Simulation summary

Q: What does r2SCAN, quasi-harmonic to first order, at constant pressure, with the electrons' part, if any give for CaNi₂Al in P6₃/mmc?
A: The heat capacity at constant pressure at 300 K by r2SCAN is 94.8 J/(mol K).

Q: What does r2SCAN, quasi-harmonic to first order, at constant pressure, with the electrons' part, if any give for CaPd₃O₆ in Cmmm?
A: The heat capacity at constant pressure at 300 K by r2SCAN is 188 J/(mol K).